| formula | symmetry | functional | 555 nm reflectivity contrast between light polarizations [points] |
|---|---|---|---|
| Cs2LiCu5Se6 | P42/nnm | DFT (r2SCAN) | 1 |